Simulation summary

CdZn6O7 (cadmium zinc oxide) in C2, neutral O-site vacancy (VO) (site 3 of 4), 28-atom cell, chemical potentials of the pure elements by GAM (remark: doubtful: it includes the strain energy of another functional's geometry) -> formation energy 3.23 eV
NiO2F in C2221, neutral F vacancy, 32-atom cell, from the pure elements by r2SCAN (remark: doubtful: the cells may be in different spin or electronic states, so their differences needn't come from the stated change) -> formation energy -0.16 eV
WMnYKO6 in P2_1, neutral O-site vacancy (VO), O-rich regime by r2SCAN -> formation energy 5.46 eV
La4RhO7 in C2/m, neutral H interstitial, 36-atom cell, from the pure elements by r2SCAN -> formation energy -0.64 eV
Y-Zn-Al compound Y4Zn3Al in Pmmm, neutral C at an interstitial site (C_i), 32-atom cell, chemical potentials of the pure elements by HSE06 (remark: doubtful: it includes the strain energy of another functional's geometry) -> formation energy -0.13 eV
Cu3(AsO4)2 in P-1, neutral O vacancy, site 2i at 0.14 0.66 0.64, O-rich by r2SCAN -> formation energy 1.99 eV
lacunar spinel Nb4GaS8, neutral Nb-site vacancy (VNb), Nb-rich regime by r2SCAN -> formation energy 3.26 eV
MgSc2Ge2 (magnesium scandium germanide) in P4/mbm, neutral Mg-site vacancy (VMg), 30-atom cell, chemical potentials of the pure elements by PBEsol -> formation energy 1.88 eV
pyrite-type zinc diselenide, neutral Zn-site vacancy (VZn), Zn-rich regime by r2SCAN+rVV10 -> formation energy 1.79 eV
Hf2N (dihafnium nitride) in P-3m1, neutral Hf-site vacancy (VHf), Hf-rich regime by r2SCAN -> formation energy 4.00 eV
Hg2CdS3 in Cc, neutral Hg vacancy, site 4a at 0.0 0.08 -0.0, Hg-rich by r2SCAN+rVV10 -> formation energy 2.28 eV
CaMgP2Se6, neutral Mg-on-Se antisite in a sheet, 30-atom cell, from the pure elements by AM05 (remark: doubtful: it includes the strain energy of another functional's geometry) -> formation energy 1.90 eV
Ca3Mg2Cu2P4 (calcium magnesium copper phosphide) in P-3m1, neutral Cu-site vacancy (VCu), 33-atom cell, chemical potentials of the pure elements by PBEsol+D3 (remark: doubtful: it includes the strain energy of another functional's geometry) -> formation energy 0.68 eV
ordered Mg0.5Cd0.5SnAs2 in I-4, neutral Cd-site vacancy (VCd), Cd-rich regime by r2SCAN -> formation energy 2.70 eV
ZnIn2SnO6 (zinc indium tin oxide) in Ibca, neutral Zn-site vacancy (VZn), Zn-rich regime by r2SCAN -> formation energy 6.59 eV
C14H12InN5O8 in Aea2, neutral N-site vacancy (VN), N-rich growth, Wyckoff site 8b at x = 0.18, y = 0.04, z = 0.19 by r2SCAN+rVV10 -> formation energy 0.86 eV
Fe-Co compound FeCo3 in R-3m, neutral Co-site vacancy (VCo) (next to 9 Co and 3 Fe), Fe-rich limit, 36-atom supercell by PBEsol -> formation energy 2.08 eV
Ca-Mg-Cu compound CaMgCu in P31m, neutral Cu-site vacancy (VCu) (next to 6 Ca and 3 Mg), 27-atom cell, chemical potentials of the pure elements by PET-OMat-S (machine-learned potential) -> formation energy 0.44 eV
La4InCl5 (lanthanum indium chloride) in C2/m, neutral La-site vacancy (VLa) (next to 5 Cl and 1 In), 30-atom cell, chemical potentials of the pure elements by r2SCAN -> formation energy 1.00 eV
Sr2Cu(HSeO3)2(SeO3)2 in P-1, neutral O vacancy, site 2i at 0.13 0.8 0.75, O-rich by r2SCAN -> formation energy 2.52 eV
CdFe2O4 (cadmium iron oxide) in I4_1/amd, neutral native O interstitial (O_i), 28-atom cell, chemical potentials of the pure elements by LDA (remark: doubtful: it includes the strain energy of another functional's geometry) -> formation energy 0.75 eV
YAuSi (yttrium gold silicide) in Pnma, neutral O at an interstitial site (O_i), 24-atom cell, chemical potentials of the pure elements by SevenNet-l3i5 (machine-learned potential) (remark: doubtful: it relaxed to a cell whose proportions differ from the given one's by over 8%) -> formation energy -3.08 eV
La4PdO7 (lanthanum palladium oxide) in C2/m, neutral O-site vacancy (VO), O-rich chemical potentials, position 4i, (x, y, z) = (0.37, 0, 0.3) by r2SCAN (remark: Another defect let the crystal relax to a form that is 3 meV per atom lower, so the crystal is unstable at 0 K) -> formation energy 2.15 eV
MgY2HfO6 in R3, neutral O vacancy (site 1 of 2), 40-atom cell, from the pure elements by PBEsol -> formation energy 6.76 eV
Ta-Ru-Cu compound Ta5Ru6Cu in Immm, neutral H at an interstitial site (H_i), 24-atom cell, chemical potentials of the pure elements by r2SCAN+SOC (remark: doubtful: it includes the strain energy of another functional's geometry) -> formation energy 0.58 eV
KCuH2 in C2/m, neutral K vacancy, 32-atom cell, from the pure elements by PBEsol -> formation energy 1.71 eV
MgCuO2 (magnesium copper oxide) in Cmme, neutral Mg-site vacancy (VMg), 32-atom cell, chemical potentials of the pure elements by PBEsol -> formation energy 5.55 eV
CsHSe in P-1, neutral Se-site vacancy (VSe), 36-atom cell, chemical potentials of the pure elements by LDA (remark: doubtful: it includes the strain energy of another functional's geometry) -> formation energy 2.72 eV
ordered Ba0.75Sr0.25ThO3 in R3c, neutral O-site vacancy (VO), O-rich regime by r2SCAN -> formation energy 6.66 eV
NbV2 in Fd-3m, neutral Nb vacancy, 24-atom cell, Nb-rich by r2SCAN -> formation energy 5.57 eV
CdZn5O6 (cadmium zinc oxide) in Cm, neutral O-site vacancy (VO) (site 6 of 6), 24-atom cell, chemical potentials of the pure elements by r2SCAN+rVV10 -> formation energy 4.41 eV
Hf4VC5 (hafnium vanadium carbide) in R-3m, neutral C-site vacancy (v_C) (site 2 of 3), 30-atom cell, chemical potentials of the pure elements by r2SCAN+SOC (remark: doubtful: it includes the strain energy of another functional's geometry) -> formation energy -0.13 eV